With HSE, we obtain for a random solid solution of HgCdTe (Hg content 25.7%) (F4̄3m) a bandgap calculated with spin–orbit coupling (SOC) of 0.84 eV and a calculated Eg bowing factor of 0.21 eV. Calculations on CuNi2Te4 (Fd-3m) with r²SCAN yield a bandgap calculated with spin–orbit coupling (SOC) of 0.00 eV. Calculations on orthorhombic Hg1 O6 Pd1 Rh2 (Cmmm) with r²SCAN yield a bandgap calculated with spin–orbit coupling (SOC) of 0.00 eV. Calculations on Rh3Zn3Sb (R-3m) with HSE yield a bandgap calculated with spin–orbit coupling (SOC) of 0.00 eV. With HSE, we obtain for a random solid solution of Sr₀.₂₅Ba₀.₇₅WO₄ (I4₁/a) a bandgap calculated with spin–orbit coupling (SOC) of 6.24 eV, a calculated smallest direct gap of 6.31 eV and a calculated Eg bowing factor of 0.07 eV. With r2SCANh, we obtain for Sr16Bi8Sc6InRhO48 (P-1) a bandgap calculated with spin–orbit coupling (SOC) of 1.98 eV, a crystallographic density Dx of 6.58 g/cm3 and an E_compound − E_competing phases of 4 meV atom⁻¹. With r²SCAN, we obtain for orthorhombic Pd14 Pt1 Te1 (Amm2) a bandgap calculated with spin–orbit coupling (SOC) of 0.00 eV. Calculations on orthorhombic Ge1 In2 Ir2 Rh1 Y3 (Amm2) with r²SCAN yield a bandgap calculated with spin–orbit coupling (SOC) of 0.00 eV. With r²SCAN, we obtain for monoclinic Cu2 La8 Pt1 (C2/m) a bandgap calculated with spin–orbit coupling (SOC) of 0.00 eV. With r2SCAN+rVV10, we obtain for Rb2IrBr5Cl (I4mm) a bandgap calculated with spin–orbit coupling (SOC) of 0.00 eV. Calculations on monoclinic Ag1 Ba3 Sn1 (P2₁/m) with r²SCAN yield a bandgap calculated with spin–orbit coupling (SOC) of 0.00 eV. Calculations on cubic N4 Ti3 W1 (Pm3̄m) with HSE yield a bandgap calculated with spin–orbit coupling (SOC) of 0.00 eV.